First-principles data

Within ensemble Monte Carlo (on r2SCAN's valleys corrected by HSE06), Zn3TeSe2 (Imm2) (bands: hse06, direction: fastest, kelvin: 300, field: 100, length: 50) is found to have a maximum of the electron velocity–field curve of 1.61 10⁷ cm/s, a field required for 90% of maximum electron velocity of 18 kV/cm, an electric field at peak electron drift velocity of 23 kV/cm, a (v_peak − v_d(2E_peak))/v_peak for electrons of 31 %, an electron drift velocity at 100 kV/cm of 0.73 10⁷ cm/s and an ensemble-averaged electron energy at a field strength of 100 kV/cm of 1.123 eV.

Ga2Se5 (Pnn2) (bands: hse06, direction: fastest, kelvin: 300, field: 100, length: 50, height: 0.38) was studied in ensemble Monte Carlo (on r2SCAN's valleys corrected by HSE06, with an input set by hand) (remark: with an input chosen by hand), where its maximum of the electron velocity–field curve equals 0.73 10⁷ cm/s, its field required for 90% of maximum electron velocity equals 82 kV/cm, its electric field at peak electron drift velocity equals 110 kV/cm, its (v_peak − v_d(2E_peak))/v_peak for electrons equals 20 %, its electron drift velocity at 100 kV/cm equals 0.72 10⁷ cm/s and its ensemble-averaged electron energy at a field strength of 100 kV/cm equals 0.185 eV.